crystal, space group, system, functional, cleavage energy [J m-2]
GeBiSbSe4, R3m, "sheet, 1 layer", LDA, 0.34
W2MoS5Se, Cm, "ultrathin sheet, 2 layers thick", r2SCAN+D3(BJ), 0.47
hafnium zirconium sulfide HfZrS4, C2/m, "ultrathin sheet, layer count 1", PET-OMat-S+D3(BJ) (machine-learned potential), 0.41
zirconium tin telluride ZrSnTe4, P2/m, "ultrathin sheet, layer count 1", PBE+D3(BJ), 0.45